Computed values

Crystal & Symmetry & Functional & Remark & Net magnetic moment [μB per formula unit] \\
\hline
Ni2O(PO4) & I41/amd & r2SCAN & the magnetic order is undecided & 0.00 \\